DFT results

Within PBEsol, NiWO4 (P-1, #2) (remark: not the ground state; doubtful: it relaxed to a cell whose proportions differ from the given one's by over 8%) is found to have a conventional cell volume (Z = 2) of 124.7 Å³.
Within BEEF-vdW, Li2Sr3P2 (R-3m, #166) is found to have a conventional cell volume (hexagonal axes) of 578.3 Å³, a number of formula units Z of 3 and a volume per atom of 27.54 Å³.
Within r2SCAN+rVV10, TaAu3 (P4/mmm) is found to have a conventional cell volume of 69.23 Å³, a number of formula units Z of 1 and a volume per atom of 17.31 Å³.
Within PET-OMAD-S (machine-learned potential), LaLuO3 (P3m1, #156) (remark: doubtful: it relaxed to a cell whose proportions differ from the given one's by over 8%) is found to have a conventional cell volume (5 atoms) of 71.38 Å³.
L12 AuCu3 was studied in r2SCAN, where its conventional cell volume equals 52.19 Å³, its number of formula units Z equals 1 and its volume per atom equals 13.05 Å³.
Within PET-OMAD-S (machine-learned potential), SnGe4 (C2/m, #12) is found to have a conventional cell volume of 500.3 Å³ and a number of formula units Z of 4.
Within HSE06, Zn2SbTi3O8 (R-3m) is found to have a conventional cell volume (hexagonal axes) of 480.9 Å³, a number of atoms in the cell of 42 and a volume per atom of 11.45 Å³.
FeIrCdPb (P4mm) was studied in PBEsol, where its conventional cell volume (Z = 1) equals 68.63 Å³.
Within MACE-MPA-0 (machine-learned potential), Ti7In4 (R-3m, #166) is found to have a conventional cell volume (hexagonal axes) of 636.5 Å³, a number of formula units Z of 3 and a volume per atom of 19.29 Å³.
Ga3NPAs (Imm2) was studied in HSE06, where its conventional cell volume equals 212.0 Å³ and its number of formula units Z equals 2.
Fe8Co16BeSn7 (Fm-3m, #225) was studied in r2SCAN, where its conventional cell volume equals 1641 Å³ and its number of formula units Z equals 4.
Within r2SCAN, NaInTeSe (P63/mmc, #194) is found to have a conventional cell volume (16 atoms) of 437.9 Å³.